Computed values

* monoclinic HfO2 in P2_1/c, hafnium-site tantalum complexed with hafnium-site tin (Ta_Hf–Sn_Hf): r2SCAN meta-GGA (remark: some electrons of Sn_Hf–Ta_Hf(-2) may be the host's own) binding energy (energy cost of separating the pair) for (Sn_Hf-Ta_Hf)^2- formed from Sn_Hf^2- + Ta_Hf^0 0.19 eV
* α-Al2O3, hydrogen interstitial complexed with oxygen-site nitrogen (H_i–N_O): HSE06 hybrid DFT (remark: N_O–H_i(+4) may not be converged; the host may rearrange around N_O–H_i(+4); N_O(+4) may not be converged) binding energy (energy cost of separating the pair) for Fermi energy at the valence band edge -1.07 eV
* 4H-SiC in P63mc, Ga on Si's site next to S on C's site: r2SCAN meta-GGA binding energy (energy cost of separating the pair) for (Ga_Si-S_C)^1+ formed from Ga_Si^1- + S_C^2+ 1.35 eV, binding energy (energy cost of separating the pair) for (Ga_Si-S_C)^0 formed from Ga_Si^1- + S_C^1+ 0.97 eV
* gallium nitride (GaN), vacant gallium site complexed with gallium-site silicon (Va_Ga–Si_Ga): HSE06 hybrid DFT binding energy (energy cost of separating the pair) for Fermi energy at the valence band edge -0.26 eV, binding energy (energy cost of separating the pair) for Fermi energy at mid-gap 1.06 eV, binding energy (energy cost of separating the pair) for Fermi energy at the conduction band edge 1.65 eV, binding energy (energy cost of separating the pair) for neutral defects 2.72 eV
* beta-Ga2O3 in C2/m, gallium-site zirconium complexed with oxygen-site sulfur (Zr_Ga–S_O): r2SCAN meta-GGA binding energy (energy cost of separating the pair) for (S_O-Zr_Ga)^3+ formed from S_O^2+ + Zr_Ga^1+ -1.03 eV, binding energy (energy cost of separating the pair) for (S_O-Zr_Ga)^1+ formed from S_O^0 + Zr_Ga^1+ -0.56 eV
* hafnium zirconium oxide (HfZrO4) in Pc, hafnium-site silicon complexed with hafnium-site lanthanum (Si_Hf–La_Hf), chemically ordered alloy: HSE06 hybrid DFT (remark: La_Hf–Si_Hf(-1) can rearrange into a lower defect) binding energy (energy cost of separating the pair) for (La_Hf-Si_Hf)^1- formed from La_Hf^1- + Si_Hf^0 0.58 eV
* monoclinic ZrO2, fluorine interstitial complexed with zirconium-site silicon (F_i–Si_Zr): HSE06 hybrid DFT (remark: some electrons of Si_Zr–F_i(-3) may be the host's own; Si_Zr–F_i can rearrange into a lower defect; some electrons of Si_Zr(-2) may be the host's own; F_i can rearrange into a lower defect) binding energy (energy cost of separating the pair) for (Si_Zr-F_i)^3- formed from Si_Zr^2- + F_i^1- 0.10 eV